Simulation summary

formula; space group; functional; result
monoclinic K3Co(CN)6; -; DFT-r2SCAN; "electrons per atom (filled shells, N 2p) 3.7; band centre from the valence band top (filled shells, N 2p) -1.94 eV"
MoReS4; P-3m1, trigonal; rev-vdW-DF2; volume 18 Å³/atom